- HfNbO4 (space group I41md): r2SCAN meta-GGA energy above hull 87 meV/atom, cohesive energy 7.24 eV/atom, density 7.54 g/cm³, formation energy with spin-orbit coupling -3.209 eV/atom
- ordered Hf₀.₇₅Zr₀.₂₅O₂ (space group I4̄2m, tetragonal), Nb on the Zr site (Nb(Zr)): r2SCAN with HSE06 band edges emission width at 300 K (hole capture at charge 0) 0.66 eV
- CaAl2Si2 (space group P-3m1): r2SCAN meta-GGA shear modulus 46 GPa, Young's modulus 113 GPa
- P42/mbc PdSe(001) on F-43m ZnTe(100): r2SCAN+rVV10 with HSE06 band edges valence offset (film less substrate) -0.261 eV, conduction offset (film less substrate) -1.39 eV
- ScIr₂SiB (space group I4mm, tetragonal): r2SCAN meta-GGA formation energy -0.93 eV/atom
- Hf₂GaSb₃ (space group P4̄m2, tetragonal), external pressure of 4.5 GPa: vdW-DF3-opt2 density of states within about 0.2 eV of the Fermi level 0.363 states/eV per atom
- Ba₄Ta₂O₉ (space group P6₃/m, hexagonal), electrons: r2SCAN + SOC Seebeck coefficient at 300 K (doping 1e+18 per cm³) -615 μV/K, Seebeck coefficient at 300 K (doping 1e+19 per cm³) -417 μV/K, Seebeck coefficient at 300 K (doping 1e+20 per cm³) -225 μV/K, Seebeck coefficient at 300 K (doping 1e+21 per cm³) -62 μV/K
- PdGeS₃ (space group C2/m, monoclinic), antisite Ge on the Pd sublattice (Ge(Pd)): r2SCAN+rVV10 with HSE06 band edges (remark: further charges may be stable) zero phonon line (electron capture at charge +1) 1.37 eV, relaxation energy (electron capture at charge +1) 0.16 eV, mean phonon energy (electron capture at charge +1) 29 meV, lower bound on the Huang Rhys factor (electron capture at charge +1) 5.5, classical barrier to nonradiative capture (electron capture at charge +1) 2.25 eV, emission peak if radiative (electron capture at charge +1) 1.20 eV
- parahopeite (Zn₃(PO₄)₂·4H₂O): r2SCAN meta-GGA energy above hull 0.0 meV/atom, cohesive energy 4.18 eV/atom, density 3.31 g/cm³ [measured: density 3.31 g/cm³ (parahopeite, single crystal)]
- BaRhPdSb₂ (space group P4/nmm, tetragonal): r2SCAN meta-GGA states at the Fermi level 0.63 per eV per atom
- Cu₄AgZn₈ (space group I4/mmm, tetragonal): r2SCAN meta-GGA resistivity times mean free path along worst axis 15.4 ×10⁻¹⁶ Ω m²
- CaMgPH (space group R3̄m, rhombohedral), ε_biax = -1% in the (112̄0) plane: HSE06 hybrid DFT lowest optical phonon at the zone centre (negative if imaginary) 125.9 cm⁻¹
- ZnGaAlSe₄ (space group I4̄, tetragonal): MACE-MPA-0 (machine-learned potential) shear modulus (Hill average) 24.08 GPa, Young's modulus (Hill average) 60.56 GPa, elastic constant C11 61.19 GPa, elastic constant C12 28.69 GPa, elastic constant C13 33.00 GPa, elastic constant C33 63.14 GPa
- C₁₇H₁₆N₂O₄ (space group P1̄, triclinic): r2SCAN+rVV10 electrons per atom (filled shells, N 2p) 3.3, band centre from the valence band top (filled shells, N 2p) -6.06 eV
- Pb3GeTe4 (space group P4/mmm), (112) surface: r2SCAN+rVV10 surface energy 0.38 J/m2
- AgPO3 (space group P21/c), Ca on Ag's site, in the growth that favours it most: r2SCAN with HSE06 band edges formation energy with Fermi level at valence band top (charge -1) 5.45 eV